{"compound": "TlScSe₂", "space_group": "R3̄m, #166", "method": "DFT-PBEsol", "unit cell volume (hexagonal axes) [Å³]": 300.0, "number of atoms in the cell": 12}
{"compound": "GdB₆", "space_group": "Pm3̄m, #221", "method": "DFT-PBEsol", "unit cell volume (7 atoms) [Å³]": 68.37, "volume per atom [Å³]": 9.767}
{"compound": "ScSb₃Se₂Te₄", "space_group": "R3m, #160", "method": "DFT (LDA)", "unit cell volume (hexagonal axes, 30 atoms) [Å³]": 863.1}
{"compound": "Ti2Pd2AlSb", "space_group": "I-42d", "method": "DFT-PBEsol", "unit cell volume [Å³]": 439.6, "number of atoms in the cell": 24}